## Ta₉VO₂₅ (I-4, No. 82), Tm substitutional on Ta, 8g (0.12, 0.68, 1.0)
r²SCAN with HSE06 band edges results
number of unpaired non-4f electrons (q = +1): 1
number of unpaired non-4f electrons (q = 0): 0.00
number of unpaired non-4f electrons (q = -2): 0.00

## Ba₃Al₃As₅ (R-3c, No. 167), Tm substitutional on Ba, 6a site at (0, 0, 0.25)
r²SCAN+rVV10 with HSE06 band edges results
number of unpaired non-4f electrons (q = +1): 0.00
number of unpaired non-4f electrons (q = 0): 1